Computed values

LiBaBO3 (P2_1/c, no. 14) was studied in r2SCAN, where its Li root mean square displacement (1D RMSD) at 298 K equals 0.114 angstrom, its Ba root mean square displacement (1D RMSD) at 298 K equals 0.086 angstrom, its B root mean square displacement (1D RMSD) at 298 K equals 0.084 angstrom and its O root mean square displacement (1D RMSD) at 298 K equals 0.104 angstrom.